Calculations on Ba2(CO3)F2 [Pbcn] with DFT-r2SCAN yield an elastic stiffness C44 of 27.4 GPa, an elastic stiffness C55 of 18.7 GPa and an elastic stiffness C66 of 26.6 GPa.
With DFT-r2SCAN, we obtain for La2NiGa [P21/m] an elastic stiffness C44 of 9.8 GPa, an elastic stiffness C55 of 18.6 GPa, an elastic stiffness C66 of 15.3 GPa, an elastic stiffness C15 of -3.1 GPa, an elastic stiffness C25 of -4.9 GPa and an elastic stiffness C35 of -3.2 GPa.
Calculations on BaSr2LaPd [P4/mmm] with DFT-r2SCAN yield an elastic stiffness C11 of 37.4 GPa, an elastic stiffness C12 of 10.8 GPa, an elastic stiffness C13 of 16.2 GPa, an elastic stiffness C33 of 53.2 GPa, an elastic stiffness C44 of 13.8 GPa and an elastic stiffness C66 of 6.5 GPa.
Calculations on Nb2V4Mo3 [C2/m] with DFT-r2SCAN yield an elastic stiffness C11 of 259 GPa, an elastic stiffness C12 of 184 GPa, an elastic stiffness C13 of 147 GPa, an elastic stiffness C22 of 254 GPa, an elastic stiffness C23 of 146 GPa and an elastic stiffness C33 of 297 GPa.